1. KSH in P21/m, (100) surface: DFT (r2SCAN) surface energy γ 0.20 J/m^2
2. YIn2AlSe6 in C2/c: r2SCAN+rVV10 first-neighbor distance r(Al–Se) 2.40 Å, first-neighbor distance r(In–Se) 2.58 Å, first-neighbor distance r(Y–Se) 2.83 Å
3. Ba2ZnTeSe5 in Cmc21: r2SCAN+rVV10 conduction-band effective mass along a 0.15 m_e, effective electron mass in the c direction 0.53 m_e
4. HfAu4Zn3 in P4/mmm, no. 123: DFT (r2SCAN) B_0 136 GPa
5. orthorhombic Ag3Sn(001)/orthorhombic ScAlN2(100) [wurtzite (11-20)] stack: r2SCAN+rVV10 (remark: this method failed a lab check: work of separation) work per unit area to separate the interface into two free surfaces 1.30 J/m^2
6. RbCr3O8 in C2/m, no. 12: r2SCAN+U (remark: without LO-TO splitting) maximum zone-center phonon frequency (no LO-TO splitting) 1031 cm-1
7. BaPdAgSn2 in I-4m2, no. 119: DFT (r2SCAN) electronic DOS at the Fermi energy 0.48 per eV per atom
8. TiPd4 in I4/m, no. 87: BLYP (remark: doubtful: it includes the strain energy of another functional's geometry) formation enthalpy -0.41 eV/atom
9. Pb4Sn4Se2TeS5 in Immm, no. 71: PET-OMAD-S (machine-learned potential) formation enthalpy -0.45 eV/atom
10. YbSn in P4/mmm, no. 123: DFT (PBEsol) net magnetic moment μ 0.00 μB/atom
11. rhombohedral FeF3 in R-3c, no. 167: r2SCAN+U net magnetic moment μ 0.00 μB/atom
12. TlCrPa2O8 in Cmmm: DFT (r2SCAN) VB1–VB2 splitting in the spin channel of the VBM 0.01 eV
13. ScIrPtSn in F-43m, no. 216: DFT (r2SCAN) reflectance at a wavelength of 450 nm 37 %, reflectance at a wavelength of 550 nm 41 %, reflectance at a wavelength of 633 nm 41 %, reflectance at a wavelength of 650 nm 42 %
14. CrPt5Sb in P4/mmm, no. 123: DFT (r2SCAN) unscreened Drude plasma frequency ħω_p 4.48 eV, lowest principal unscreened plasma frequency 4.02 eV, lowest plasmon energy 23.87 eV, localized surface plasmon resonance quality factor −ε_1/ε_2 at 633 nm 0.08, α_s (opaque sample) 36 %, luminous transmittance of a 10 nm thick film 14 %
15. (100)-oriented BaZn2AsSb surface in P4/nmm, no. 129, 4.8 Å film: DFT (LDA) E_vac − E_F 4.07 eV
16. Sb4Te2S in R-3m: r2SCAN+D4 volume 30.8 Å^3/atom
17. B2AsSb in R3m, no. 160, +3% uniaxial strain along [1-100]: DFT (PBEsol) lowest ω_opt(Γ) (< 0 if imaginary) 108.1 cm-1, lattice thermal conductivity at 300 K, averaged over x, y and z 242.0 W/m-K, phonon thermal conductivity perpendicular to the c-axis at 300 K 276.9 W/m-K, c-axis κ_lat at 300 K 172.2 W/m-K, orientation-averaged phonon thermal conductivity at 300 K for isotopically pure material 299.4 W/m-K
18. Ag2HgMnCl6 in R3, no. 146: r2SCAN+U+rVV10 calculated E_g (direct) 1.50 eV, calculated band gap with SOC 1.42 eV
19. Nb(110) deposited on CuAlO2(01−12): r2SCAN+rVV10 (remark: this method failed its lab check) reversible work per unit area to separate the interface into two free surfaces 2.11 J/m^2, interfacial work of adhesion (bounded above by 2γ of the metal) 2.11 J/m^2, wetting angle 98 degrees
20. V3Te2 in I4/mmm, no. 139, 2D form, 3 layers: r2SCAN+D3(BJ) (remark: doubtful) cleavage energy E_cl 0.64 J/m^2
21. Ti2Ge3Si in C2221: DFT (r2SCAN) imaginary part of the interband dielectric function at 0.5 eV 28, imaginary part of the interband dielectric function at 0.75 eV 38, imaginary part of the interband dielectric function at 1 eV 29, imaginary part of the interband dielectric function at 1.25 eV 27, imaginary part of the interband dielectric function at 1.5 eV 25, imaginary part of the interband dielectric function at 2 eV 22
22. tetragonal NbAs(101) on an orthorhombic SiSe2(010) substrate, lattice match 2: r2SCAN+rVV10 with HSE06 band edges (remark: this method failed a lab check: a barrier's change between two metals on one substrate) φ_Bn 0.936 eV, φ_Bp 1.72 eV
23. BiGeSbO6 in P312: DFT (r2SCAN) m*_DOS (electrons) 0.45 m_e, electron effective density of states (Nc) at 300 K 7.7e+18 per cm³, energy of the next conduction band above the lowest one 1.62 eV, m_h* 0.66 m_e, density of states effective mass of holes 1.0 m_e, hole effective density of states (Nv) at 300 K 2.6e+19 per cm³
24. TeF4 in P41, no. 76: r2SCAN+rVV10 formation enthalpy -2.22 eV/atom; vs measured: TeF4 (P212121): formation enthalpy -1032.2 kJ/mol (298 K)